First-principles data

| compound | space group | case | theory | result |
|---|---|---|---|---|
| SrZnCdF6 | P312 | +2% biaxial strain in the (0001) plane | r2SCAN | strain energy 3.043 meV per atom; mean in-plane normal stress in the tension-positive convention 1.600 GPa |
| ThPtSi | I4<sub>1</sub>md | - | r2SCAN | average partial charge on thorium by Bader partitioning 1.94 e; average partial charge on platinum by Bader partitioning -1.91 e; average partial charge on silicon by Bader partitioning -0.03 e |